Computed values

Immm LiC(101)/P63mc GaN(10-10) interface
functional: r²SCAN+rVV10 with HSE06 band edges
valence offset (film less substrate): -1.28 eV
conduction offset (film less substrate): 0.165 eV

Pna21 MgSiN2(100)/P42/mnm SnO2(110) interface, fit 2
functional: r²SCAN+rVV10 with HSE06 band edges
valence offset (film less substrate): 2.26 eV
conduction offset (film less substrate): 4.99 eV

Pbcn CaB2O4(001)/Pm-3m CsCl(110) interface
functional: r²SCAN+rVV10 with HSE06 band edges
valence offset (film less substrate): -1.16 eV
conduction offset (film less substrate): -0.526 eV

P-4m2 Si3Ge(110) [diamond structure (100)]/I-42d MgGeP2(100) interface, fit 2
functional: r²SCAN+rVV10
remark: not checked against measurements
valence offset (film less substrate): 0.58 eV
conduction offset (film less substrate): -0.65 eV